DFT results

At the AMSET without the carriers' screening of phonons (r2SCAN's bands fitted to HSE06's, with spin-orbit coupling) level, Mg4Te3Se (P-4m2) shows a mobility of holes at 600 K by AMSET of 6 cm²/(V s), a peak power factor with holes at 600 K by AMSET of 6.6 μW/(cm K²), a Seebeck coefficient with 10¹⁹ holes per cm³ at 600 K by AMSET of 435 μV/K, a peak figure of merit with holes at 600 K for an assumed lattice of 0.29, a mobility of holes at 600 K by AMSET along the second-best axis of 7 cm²/(V s) and a rate at which polar phonons scatter holes in the pure crystal at 600 K of 222.3 per ps.

According to AMSET without the carriers' screening of phonons (r2SCAN's bands fitted to HSE06's, with spin-orbit coupling), Hg2Ni3O8 (C2/m) (temperature: 600, bands: hse06, carriers: holes, doping: 19) has a mobility of holes at 600 K by AMSET of 3 cm²/(V s), a mobility of holes at 600 K by AMSET along the second-best axis of 4 cm²/(V s), a share of polar phonons in the pure crystal's scattering of holes at 600 K of 94 %, a rate at which polar phonons scatter holes in the pure crystal at 600 K of 195.2 per ps, a mobility with 10¹⁹ holes per cm³ at 600 K by AMSET of 3 cm²/(V s) and a conductivity with 10¹⁹ holes per cm³ at 600 K by AMSET of 4 S/cm.